Computed values

Crystal & Symmetry & Case & experiment & Functional & Remark & Result \\
\hline
cubic Au(111)/monoclinic TaON(100) interface & - & - & - & r²SCAN+rVV10 & - & shortest nearest-neighbor distance across the interface 2.24 Å; interface dipole barrier -0.165 eV \\
monoclinic Tl₅YTe₄ & C2/m & - & - & r²SCAN+rVV10 & - & main component Vzz of the EFG tensor at Y 1.03 ×10²¹ V/m²; EFG asymmetry parameter η at the Y site 0.80 \\
monoclinic Na₅VS₄ & P2₁/m & - & - & HSE06 hybrid DFT & - & calculated direct band gap 2.85 eV; calculated density 2.16 g/cc; E_hull (compound itself excluded from the hull) 28 meV atom⁻¹ \\
orthorhombic C₅H₅Br₂N & Pca2₁ & - & - & r²SCAN+rVV10 & - & main component Vzz of the EFG tensor at N 2.69 ×10²¹ V/m²; EFG asymmetry parameter η at the N site 0.20; magnitude of CQ(N) 1.33 MHz; max. NQR freq. (N) 1.07 MHz \\
AgGeSbSe3 & P21/c & - & - & r2SCAN meta-GGA & - & calculated direct band gap 1.54 eV \\
belovite-type NaSr₃Gd(PO₄)₃F & - & 300 K & - & r2SCAN meta-GGA & - & phonon thermal conductivity along the a axis 1.3 W/m·K; lattice thermal conductivity along [010] 1.3 W/m·K; κ_lat (c axis) 1.5 W/m·K \\
trigonal HfSnS₄ & P3m1 & uniaxially strained by +1.5% along [1-100] & - & HSE06+D3 & - & minimum optical phonon frequency ω_min at the Γ point (imaginary modes negative) 16.48 cm^-1 \\
ScZr4Pt5Sn5 & R3m & - & - & r2SCAN meta-GGA & - & interband ε2 at 0.5 eV 15; interband ε2 at 0.75 eV 3.9; interband ε2 at 1 eV 2.5; interband ε2 at 1.25 eV 1.7; interband ε2 at 1.5 eV 1.2; interband ε2 at 2 eV 3.5 \\
cubic Sr₂RhTiO₆ & Fm-3m & - & - & r2SCAN meta-GGA & - & shear modulus of elasticity 103 GPa; elastic modulus 261 GPa; Poisson's ratio σ 0.27; calculated density 5.86 g/cc; bulk modulus 189 GPa; universal anisotropy index A^U 0.05 \\
HfSe3 & P21/m & +2.25% shear strain between [100] and [010] & - & rVV10 & - & minimum optical phonon frequency ω_min at the Γ point (imaginary modes negative) 42.99 cm^-1 \\
tetragonal ScRu₂Ga₂(100) & P4/mbm & d_slab = 14.1 Å & - & mBEEF & - & average DOS within approximately ±0.2 eV of the Fermi level 0.426 states/eV per atom \\
monoclinic Ni₃IrSb₈ & P2/m & - & - & r²SCAN+DMFT at 600 K with a fixed double counting & - & magnetic-ion contribution to the states at the poorer edge of the DMFT gap (0 if there is no gap or a wide band sets it) 0.00 % \\
hexagonal La₂O₃ & - & (N_{O} + Hf_{La}) complex & - & PBE0 & - & E_bind for Hf_{La}⁺ + N_{O}⁻ → (Hf_{La}–N_{O})⁰ (energy released on pairing) 0.43 eV \\
cubic ScPdP & F-43m & - & - & DFT-LDA & - & minimum optical phonon frequency ω_min at the Γ point (imaginary modes negative) 236.9 cm^-1 \\
hexagonal Lu₃RuGa₂Zn₃ & P-62m & - & - & PET-OMat-S (machine-learned potential) & without LO-TO splitting & maximum zone-center phonon frequency (no LO-TO splitting) 189 cm^-1 \\
orthorhombic Ta₆CrMn₅ & Cmmm & - & - & r2SCAN meta-GGA & - & number of electrons in occupied 5d states per Ta atom 4.0; mean energy of the filled tantalum 5d states measured from the Fermi level -2.56 eV; number of electrons in occupied 3d states per Cr atom 5.3; mean energy of the filled chromium 3d states measured from the Fermi level -1.44 eV; number of electrons in occupied 3d states per Mn atom 6.0; mean energy of the filled manganese 3d states measured from the Fermi level -1.70 eV \\
tetragonal BaMg₂In₂ & I4/mmm & - & - & r2SCAN meta-GGA & - & reflectance at 450 nm 43 %; reflectance at 550 nm 57 %; reflectance at 633 nm 61 %; reflectance at 650 nm 61 % \\
orthorhombic CaNiGa₄ & Cmcm & - & - & r2SCAN meta-GGA & - & calculated Eg 0.00 eV \\
orthorhombic EuAu₂In₄ & Pnma & - & - & r2SCAN meta-GGA & - & net magnetic moment μ 0.00 μ_B/atom \\
MnFeS2 & P-4m2 & - & - & HSE06 hybrid DFT & doubtful: it includes the strain energy of another functional's geometry & formation energy -0.36 eV per atom \\
orthorhombic MgCo₂Mn₂O₈ & Imm2 & temperature: 300, mass of: Mg, mass: 200.0 & - & Boltzmann equation in r²SCAN+U, with Mg's mass set to 200 & without scattering by spins & directionally averaged κL at room temperature from the r2SCAN+U phonon BTE with one element's mass altered 22.55 W/m·K; maximum directional κ_lat at room temperature from the phonon BTE with r²SCAN+U force constants and an artificial mass for one element 25.29 W/m·K; smallest principal value of the lattice thermal conductivity tensor at room temperature from the Boltzmann transport equation with r²SCAN+U and a modified mass for one element 20.17 W/m·K; ratio of highest to lowest directional lattice thermal conductivity at room temperature from the Boltzmann transport equation with r2SCAN+U and a modified atomic mass for one element 1.25; r2SCAN+U BTE mean phonon thermal conductivity κph at room temperature with no isotope disorder and the mass of one element substituted 24.13 W/m·K; a-axis phonon thermal conductivity κph at room temperature (Boltzmann transport, r2SCAN with Hubbard U, one element's mass artificially changed) 22.20 W/m·K \\
orthorhombic Nb₅Sn(100) & Cmmm & d_slab = 4.6 Å & - & r²SCAN+SOC & - & calculated Eg 0.00 eV \\
Zr3VFe4 & P4/mmm & - & - & r2SCAN meta-GGA & - & average net Bader charge per Zr atom 1.21 e; average net Bader charge per V atom 0.74 e; average net Bader charge per Fe atom -1.10 e \\
pyrochlore Pb₂Sb₂O₇ & - & - & - & r2SCAN meta-GGA & - & intraband plasma frequency 1.62 eV; square root of the mean-square Fermi velocity 1.65 ×10⁵ m/s; ρ0 × λ 74.5 ×10⁻¹⁶ Ω m²; current spin polarization 6 % \\
half-Heusler TiPtSn & F-43m & - & - & HSE06 hybrid DFT & - & calculated Eg 1.32 eV \\
triclinic K₃NpMo₂O₁₀ & P-1 & - & - & r2SCAN meta-GGA & - & B0 30 GPa \\
hexagonal BaCu₂ & P6/mmm & - & - & r2SCAN meta-GGA & metallic, and in good metals electrons carry most of the heat & K/G 2.06; P-wave velocity VP 3.45 km s⁻¹; speed of sound (transverse waves) 1.87 km s⁻¹; Debye sound velocity vD 2.09 km s⁻¹; Debye temperature 214 K; minimum lattice thermal conductivity 0.47 W/m·K \\
Ca4YO(BO3)3 & Cm & - & size of the birefringence = 0.041 (single crystal, at 1064 nm); Ca4YO(BO3)3 (Cm): refractive index = 1.7256 (single crystal, at 1061 nm, greatest principal value, Nd-doped) & r²SCAN shifted to the HSE06 gap & - & long-wavelength refractive index 1.71; ε∞ 2.92; n(589 nm) 1.73; optical anisotropy Δn in the long-wavelength limit 0.030; birefringence (λ = 589 nm) 0.031; Abbe number (νd) 59 \\
monoclinic Sc₂Cr₄Al₃C₃(20-1) & C2/c & top layer C, then Cr, Cr, C and Sc and, on the other side, top layer Cr, then Cr, C and Sc & - & r2SCAN meta-GGA & - & avg. surface energy γs 2.36 J/m2; mean tensile surface stress τ (in-plane average) 0.7 N/m \\
Sm3WO6(BO3) & P63 & - & - & r2SCAN meta-GGA & - & K/G 2.19; P-wave velocity VP 5.46 km s⁻¹; speed of sound (transverse waves) 2.91 km s⁻¹; Debye sound velocity vD 3.25 km s⁻¹; Debye temperature 417 K; minimum lattice thermal conductivity 1.2 W/m·K \\
orthorhombic TlYMnSe₃ & Cmcm & - & - & r²SCAN+rVV10 & - & separation of the two highest valence bands in the VBM spin channel 0.15 eV \\
cubic LaAlO₃(110) (distorted by relaxation)/tetragonal IrO₂(100) interface & - & - & - & r²SCAN+rVV10 & this method missed its lab check & film electronic permittivity (out-of-plane) 4.46 \\